Computed values

formula; symmetry; case; theory; remark; surface energy [J/m2]
YLuS3; Cmcm; (110) surface, 3.6 Å film; DFT-PBEsol; -; 0.96
Ba2Pd6GaAs; #166; (11-20) facet, 9.9-Å-thick slab; vdW-DF3-opt2; doubtful: it includes the strain energy of another functional's geometry; 1.06
(NO)(B2F7); #1; (101) facet; r2SCAN+rVV10; perhaps lowered by a distortion; 0.16
CuTaO3; #12; (110) facet; r2SCAN+U; -; 0.76
ScGeTe; P4/nmm; (100) surface, 9.6 Å film; AM05; doubtful: it includes the strain energy of another functional's geometry; 1.05
Na3VO4; Pmn21; (110) surface; DFT-r2SCAN; -; 0.41
Tb; #194; (10-12) facet; r2SCAN+rVV10; -; 1.23
Ca6Ga2O; #14; (001) facet, half a plane of O termination above 2 Ca; DFT-r2SCAN; -; 0.75
Ti6Sn7O26; #15; (110) facet; DFT-r2SCAN; -; 1.37
pyrite-type PbO2; -; (110) facet, 5.7-Å-thick slab; DFT-PBEsol; -; 1.04
MgNi7Ti4O16; #166; (10-11) facet; DFT-r2SCAN; -; 1.72
Li13Ni9O22; #2; (01-1) facet; DFT-r2SCAN; -; 1.24
cadmium thiogallate (CdGa2S4); -; (103) facet; r2SCAN+rVV10; -; 0.77
zircon-type TmCrO4; -; (110) facet, 5.0-Å-thick slab; PET-OMat-S (machine-learned potential); -; 0.63
MgO2; Pa-3; (110) surface, 3.4 Å film; mBEEF; doubtful: it includes the strain energy of another functional's geometry; 1.40
Ti2AlC MAX phase; -; (10-11) facet, half a plane of C termination above Al; DFT-r2SCAN; -; 2.35
Hf3ZrBi2As2; #156; (11-20) facet, 3.9-Å-thick slab; DFT-r2SCAN; -; 0.90
CuSn2As3; #9; (100) facet; RPBE; -; 0.43
Mn3Ta2S8; Pbam; (100) surface, ending in S over Mn, S, S, Ta and S; DFT-r2SCAN; -; 0.25
BeAl2SiN4; I-42m; (101) surface; r2SCAN+rVV10; -; 3.28
Ca2Si; P-62m; (11-21) surface; DFT-r2SCAN; may be polar; 0.78
HfPtGa; P-62c; (10-12) surface; DFT-r2SCAN; -; 1.84
Nb3Co; Pm-3n; (310) surface; DFT-r2SCAN; -; 2.63
CaIrGa3; #107; (100) facet, 6.3-Å-thick slab; optB88-vdW; doubtful: it includes the strain energy of another functional's geometry; 1.05
Zr4TiN5; #87; (110) facet, 15.1-Å-thick slab; MACE-MPA-0 (machine-learned potential); -; 2.07
RbUO3Cl; #11; (101) facet, Cl (out of UCl) termination above O, U (out of UCl) and O; DFT-r2SCAN; -; 0.26
Sc4FeCo3; #139; (100) facet, 4.3-Å-thick slab; DFT-PBEsol; -; 1.70
Hf2IrCo2; #127; (100) facet, 9.9-Å-thick slab; PBEsol+SOC; doubtful: it includes the strain energy of another functional's geometry; 2.75
YMg3Rh; #11; (10-1) facet; DFT-r2SCAN; -; 1.00
LaRuSi3; I4mm; (100) surface, ending in LaRuSi3 over LaRuSi3; DFT-r2SCAN; -; 1.35
Rb3As4OBr2Cl4F7; #1; (1-10) facet; DFT-r2SCAN; -; 0.09
Ge5Te6; C2/m; (021) surface; r2SCAN+D4; perhaps lowered by a distortion; 0.32